DFT results

Pt5PbGe (P4/mmm) / HSE06 hybrid DFT / volume of the conventional unit cell (7 atoms): 117.0 Å³ / volume per atom: 16.72 Å³